DFT results

According to a search for surface states (r²SCAN), aluminium arsenide (AlAs) has a calculated in-gap extent of unoccupied surface states below the bulk CBM of 0.49 eV, a calculated intrusion of filled surface bands into the bulk gap of 0.00 eV and a calculated combined extension of occupied and unoccupied surface states into the gap of 0.49 eV.
At the a search for surface states (r²SCAN) level, monoclinic GaAl7N8 [Cm] (remark: may differ on a face or cut of like energy) shows a calculated in-gap extent of unoccupied surface states below the bulk CBM of 1.10 eV, a calculated intrusion of filled surface bands into the bulk gap of 0.36 eV and a calculated combined extension of occupied and unoccupied surface states into the gap of 1.46 eV.
According to a search for surface states (r²SCAN), tetragonal C3A (Ca3Al2O6) [I4/mmm] (remark: may differ on a face or cut of like energy) has a calculated in-gap extent of unoccupied surface states below the bulk CBM of 0.04 eV, a calculated intrusion of filled surface bands into the bulk gap of 0.00 eV and a calculated combined extension of occupied and unoccupied surface states into the gap of 0.04 eV.